Calculations on Ga2MnV [#123] with DFT (r2SCAN) yield a modulus of the manganese nuclear quadrupole coupling e²Qq/h of 46.5 MHz, a max. NQR freq. (Mn) of 13.9 MHz, a Ga-site Vzz of -6.15 ×10²¹ V/m², an EFG asymmetry parameter η at the Ga site of 0.00, a modulus of the gallium nuclear quadrupole coupling e²Qq/h of 25.4 MHz and a max. NQR freq. (Ga) of 12.7 MHz.

Calculations on the (101) surface of Sr7Bi3O2 [I4/mmm] with r2SCAN+rVV10 yield a workfunction of 2.77 eV.